Computed values

RbPaBr5 (space group C2/c) was studied in r²SCAN+rVV10, where its occupation n_4p per Rb atom equals 6.0, its band center ε_4p − E_VBM of occupied Rb states equals -11.27 eV, its occupation n_6d per Pa atom equals 2.2, its occupation n_5f per Pa atom equals 1.9, its band center ε_5f − E_VBM of occupied Pa states equals -1.24 eV and its occupation n_4p per Br atom equals 5.3.
Within r²SCAN+rVV10, PdBiSb (space group F-43m) is found to have an occupation n_5s per Sb atom of 1.8, a Sb 5s-band center vs. EF (occupied states) of -9.22 eV, an occupation n_5p per Sb atom of 3.3 and a Sb 5p-band center vs. EF (occupied states) of -3.34 eV.
RbIn2UBr6 (space group R3) was studied in r²SCAN+U, where its occupation n_5f per U atom equals 3.2, its band center ε_5f − E_VBM of occupied U states equals -0.10 eV, its occupation n_4p per Br atom equals 5.4 and its band center ε_4p − E_VBM of occupied Br states equals -3.33 eV.
Cr4O2SeS (space group Pm) was studied in r²SCAN, where its occupation n_3p per S atom equals 4.9 and its band center ε_3p − E_VBM of occupied S states equals -4.40 eV.
Ra3PuSe7 (space group Imm2) was studied in r²SCAN+rVV10, where its occupation n_6d per Pu atom equals 2.4, its occupation n_5f per Pu atom equals 5.1, its band center ε_5f − E_VBM of occupied Pu states equals -1.27 eV, its occupation n_4p per Se atom equals 4.7 and its band center ε_4p − E_VBM of occupied Se states equals -1.79 eV.
Within r²SCAN, YbGeF7 (space group P21) is found to have an occupation n_4p per Ge atom of 0.7, a band center ε_4p − E_VBM of occupied Ge states of -5.39 eV, an occupation n_2p per F atom of 5.6 and a band center ε_2p − E_VBM of occupied F states of -2.96 eV.
Within r²SCAN+rVV10, Cs3KCdCl6 (space group R-3c) is found to have an occupation n_3p per Cl atom of 5.8 and a band center ε_3p − E_VBM of occupied Cl states of -0.72 eV.
Within r²SCAN, FeNi2AuN (space group P4/mmm) is found to have an occupation n_3d per Fe atom of 6.5, a Fe 3d-band center vs. EF (occupied states) of -3.45 eV, an occupation n_3d per Ni atom of 8.8, a Ni 3d-band center vs. EF (occupied states) of -1.67 eV, an occupation n_5d per Au atom of 9.7 and an Au 5d-band center vs. EF (occupied states) of -4.90 eV.
Within r²SCAN, VPd3 (space group Pm-3m) is found to have an occupation n_3d per V atom of 3.7, a V 3d-band center vs. EF (occupied states) of -1.88 eV, an occupation n_4d per Pd atom of 9.3 and a Pd 4d-band center vs. EF (occupied states) of -3.15 eV.
Within r²SCAN, PdSc3O6 (space group R-3) is found to have an occupation n_4d per Pd atom of 8.2, a band center ε_4d − E_VBM of occupied Pd states of -3.46 eV, an occupation n_3d per Sc atom of 1.2, a band center ε_3d − E_VBM of occupied Sc states of -3.83 eV, an occupation n_2p per O atom of 5.0 and a band center ε_2p − E_VBM of occupied O states of -3.50 eV.
Within r²SCAN, AuRhS2 (space group R-3m) is found to have an occupation n_5d per Au atom of 9.5, a band center ε_5d − E_VBM of occupied Au states of -3.13 eV, an occupation n_4d per Rh atom of 7.8, a band center ε_4d − E_VBM of occupied Rh states of -2.59 eV, an occupation n_3p per S atom of 4.4 and a band center ε_3p − E_VBM of occupied S states of -3.92 eV.
Bi2CdCoO6 (space group P1) was studied in r²SCAN+U, where its occupation n_6s per Bi atom equals 1.4, its band center ε_6s − E_VBM of occupied Bi states equals -9.00 eV, its occupation n_6p per Bi atom equals 1.2, its band center ε_6p − E_VBM of occupied Bi states equals -4.48 eV, its occupation n_4d per Cd atom equals 9.9 and its band center ε_4d − E_VBM of occupied Cd states equals -7.37 eV.
Within r²SCAN, Ag5F7 (space group P-1) is found to have an occupation n_4d per Ag atom of 9.7, a band center ε_4d − E_VBM of occupied Ag states of -1.77 eV, an occupation n_2p per F atom of 5.7 and a band center ε_2p − E_VBM of occupied F states of -3.99 eV.
Mg2ZnO3 (space group Cmc21) was studied in r²SCAN, where its occupation n_3d per Zn atom equals 9.9, its band center ε_3d − E_VBM of occupied Zn states equals -3.88 eV, its occupation n_2p per O atom equals 5.5 and its band center ε_2p − E_VBM of occupied O states equals -1.84 eV.
Within r²SCAN, Zr2Rh3In (space group P-3m1) is found to have an occupation n_4d per Zr atom of 2.8, a Zr 4d-band center vs. EF (occupied states) of -3.23 eV, an occupation n_4d per Rh atom of 8.3, a Rh 4d-band center vs. EF (occupied states) of -3.06 eV, an occupation n_5s per In atom of 1.1 and an In 5s-band center vs. EF (occupied states) of -6.82 eV.
Within r²SCAN, Sc3Al (space group Pm-3m) is found to have an occupation n_3d per Sc atom of 1.9, a Sc 3d-band center vs. EF (occupied states) of -1.09 eV, an occupation n_3p per Al atom of 2.8 and an Al 3p-band center vs. EF (occupied states) of -1.84 eV.
TbCo6Ge6 (space group P6/mmm) was studied in r²SCAN, where its occupation n_4p per Ge atom equals 2.9 and its Ge 4p-band center vs. EF (occupied states) equals -4.14 eV.
Within r²SCAN, K2Cr3O10 (space group P21/c) is found to have an occupation n_3p per K atom of 6.0, a band center ε_3p − E_VBM of occupied K states of -10.68 eV, an occupation n_3d per Cr atom of 3.9, a band center ε_3d − E_VBM of occupied Cr states of -3.68 eV, an occupation n_2p per O atom of 4.6 and a band center ε_2p − E_VBM of occupied O states of -2.19 eV.
Sc3AgGa2 (space group P-3m1) was studied in r²SCAN, where its occupation n_3d per Sc atom equals 1.9, its Sc 3d-band center vs. EF (occupied states) equals -1.87 eV, its occupation n_4d per Ag atom equals 9.7, its Ag 4d-band center vs. EF (occupied states) equals -5.41 eV, its occupation n_4s per Ga atom equals 1.3 and its Ga 4s-band center vs. EF (occupied states) equals -6.60 eV.
Within r²SCAN, BaTeO3 (space group P21) is found to have an occupation n_2p per O atom of 5.1 and a band center ε_2p − E_VBM of occupied O states of -1.70 eV.
BaSr6Au3 (space group P21/m) was studied in r²SCAN, where its occupation n_5p per Ba atom equals 6.0, its Ba 5p-band center vs. EF (occupied states) equals -14.88 eV, its occupation n_5d per Au atom equals 9.9 and its Au 5d-band center vs. EF (occupied states) equals -4.80 eV.
Within r²SCAN+rVV10, C14H28Li4O20 (space group P-1) is found to have an occupation n_1s per H atom of 0.4, a band center ε_1s − E_VBM of occupied H states of -6.99 eV, an occupation n_2p per C atom of 2.5, a band center ε_2p − E_VBM of occupied C states of -5.09 eV, an occupation n_2p per O atom of 4.9 and a band center ε_2p − E_VBM of occupied O states of -3.91 eV.
La2Fe9Al (space group Cmmm) was studied in r²SCAN, where its occupation n_3p per Al atom equals 2.6 and its Al 3p-band center vs. EF (occupied states) equals -2.86 eV.
Within r²SCAN, Pd4Cu5Si (space group P-1) is found to have an occupation n_4d per Pd atom of 9.4, a Pd 4d-band center vs. EF (occupied states) of -3.39 eV, an occupation n_3d per Cu atom of 9.8, a Cu 3d-band center vs. EF (occupied states) of -2.63 eV, an occupation n_3p per Si atom of 2.8 and a Si 3p-band center vs. EF (occupied states) of -4.76 eV.